Within Slack's formula on r²SCAN's elastic constants, AgGa2Si2As5 [C2] is found to have a phonon thermal conductivity at room temperature (Slack model) of 6.8 W/mK.